Calculations on CsNa2PS4 (I-42m) with r2SCAN+rVV10 shifted to the HSE06 gap yield an absorption threshold for vertical transitions at α = 1 μm⁻¹ of 4.42 eV, a calculated absorption onset energy minus bandgap of 0.63 eV, an absorption threshold for vertical transitions at α = 10 μm⁻¹ of 5.30 eV, a linear absorption coefficient (direct transitions, 589 nm) of 0.00 per μm and an ideal solar cell efficiency for a 0.5 μm thick absorber with direct absorption only of 0.0 %.
Calculations on BaMnSnS4 (Fdd2, #43) with r2SCAN+rVV10 shifted to the HSE06 gap yield an absorption threshold for vertical transitions at α = 1 μm⁻¹ of 3.21 eV, a calculated absorption onset energy minus bandgap of 0.04 eV, an absorption threshold for vertical transitions at α = 10 μm⁻¹ of 3.39 eV, a linear absorption coefficient (direct transitions, 589 nm) of 0.00 per μm and an ideal solar cell efficiency for a 0.5 μm thick absorber with direct absorption only of 2.8 %.
With r2SCAN shifted to the HSE06 gap, we obtain for PbAl2Ti2O8 (P-3) an absorption threshold for vertical transitions at α = 1 μm⁻¹ of 5.71 eV, a calculated absorption onset energy minus bandgap of 0.06 eV, an absorption threshold for vertical transitions at α = 10 μm⁻¹ of 5.71 eV, a linear absorption coefficient (direct transitions, 589 nm) of 0.00 per μm and an ideal solar cell efficiency for a 0.5 μm thick absorber with direct absorption only of 0.0 %.
With r2SCAN+rVV10 shifted to the HSE06 gap, we obtain for C15H10CsNO4 (P21, #4) an absorption threshold for vertical transitions at α = 1 μm⁻¹ of 2.96 eV, a calculated absorption onset energy minus bandgap of 0.09 eV, an absorption threshold for vertical transitions at α = 10 μm⁻¹ of 3.25 eV, a linear absorption coefficient (direct transitions, 589 nm) of 0.00 per μm and an ideal solar cell efficiency for a 0.5 μm thick absorber with direct absorption only of 4.7 %.